Ba2ZnSe3 (No. 62)
functional: r2SCAN+rVV10 and r2SCAN
strongest infrared line: 128 cm-1
strongest infrared line's intensity: 387 km/mol
total infrared intensity: 1144 km/mol
highest polar longitudinal frequency: 226 cm-1